| compound | space group | functional | remark | result |
|---|---|---|---|---|
| C₆H₁₀Cu₂N₂₀ | #14 | r2SCAN+rVV10 shifted to the HSE06 gap | - | calculated onset above band gap 0.00 eV; onset of direct absorption at 10 per μm 2.98 eV; direct absorption at 589 nm 0.00 per μm; efficiency of an ideal solar cell 0.5 μm thick by direct absorption 9.4 % |
| C₂₂H₂₈Br₂N₄O₂PtS₂ | #2 | r2SCAN+rVV10 shifted to the HSE06 gap | - | refractive index at long wavelengths 1.86; electronic permittivity 3.46; refractive index at 589 nm 1.93; birefringence at long wavelengths 0.331; birefringence at 589 nm 0.394; Abbe number 15 |
| YRh₂/InGaP₂(001) Schottky junction | - | r2SCAN with HSE06 band edges | this method failed its lab check | electron barrier 0.59 eV; hole barrier 1.14 eV |
| HgBe₂Br₆ | #15 | r2SCAN+rVV10 | - | mean Bader charge (Hg) 0.74 e; mean Bader charge (Be) 1.68 e; mean Bader charge (Br) -0.68 e |